DFT-r2SCAN gives chalcopyrite zinc silicon diarsenide [I-42d, tetragonal] a calculated density of 4.71 g cm⁻³, a decomposition energy (negative if stable) of -107 meV atom⁻¹ and an energy of cohesion of 3.24 eV/atom. In experiments on ZnSiAs2 (I-42d), the density is 4.7 g/cm³ (chalcopyrite). DFT-r2SCAN gives Ir4GeSi3 (011) [Pm, monoclinic] a surface energy γ of 1.6 J/m2. r2SCAN+rVV10 with HSE06 band edges gives F on O's site in Au(SeO3)Cl [P-1] (site 2i at 0.34 0.65 0.05, in equilibrium with the phases into which the crystal would decompose) (remark: further charges may be stable) a formation energy ΔEf with the Fermi level at the center of the bandgap of 0.75 eV. r2SCAN+rVV10 predicts that a cubic sodium fluoride (100)/cubic lead sulfide (100) junction has a work of separation per unit area of 0.30 J/m2, a minimum interfacial distance of 3.02 Å and an interface dipole potential step ΔV of -0.50 eV.